First-principles data

| compound | space group | theory | result |
|---|---|---|---|
| Cs4Ag2F13 | P4/mmm | DFT (r2SCAN) | cell volume V 370.3 Å³; number of formula units Z 1; volume per atom 19.49 Å³ |
| Mo3C2 | P63/mmc | PET-MAD-S 1.6 (machine-learned potential) | cell volume V 122.1 Å³; number of formula units Z 2 |
| CdZn2S3 | Cmc21 | Stillinger-Weber (force field) | cell volume V (24 atoms) 512.4 Å³; volume per atom 21.35 Å³ |
| MoW2Si6 | C222 | DFT (PBE) | cell volume V (18 atoms) 244.1 Å³ |